| Compound | Space group | System | Theory | Remark | Heat of formation [eV per atom] |
|---|---|---|---|---|---|
| magnesium chromium tungsten oxide Mg<sub>2</sub>CrWO<sub>6</sub> | P1, no. 1 | - | r²SCAN+U | - | -2.54 |
| ilmenite NaBiO3 | R-3 | - | r²SCANh | - | -1.24 |
| strontium palladium silicide SrPd<sub>2</sub>Si | Pmmn, no. 59 | - | DFT (r2SCAN) | - | -0.76 |
| TaIrCo6 | P4/mmm | - | DFT (LDA) | doubtful: it includes the strain energy of another functional's geometry | -0.10 |
| Mg<sub>0.75</sub>Ni<sub>0.25</sub>S | Fm-3m, no. 225 | disordered solid solution | DFT (r2SCAN) | - | -1.33 |
| Mo-Ga-Al compound MoGa<sub>2</sub>Al | I4/mmm, no. 139 | - | DFT (PBEsol) | - | -0.15 |
| barium cadmium fluoride BaCdF<sub>4</sub> | I4<sub>1</sub>/amd, no. 141 | - | r²SCAN+rVV10 | - | -3.31 |
| palladium platinum sulfide PdPtS<sub>4</sub> | C2/m, no. 12 | - | r²SCAN+rVV10 | - | -0.34 |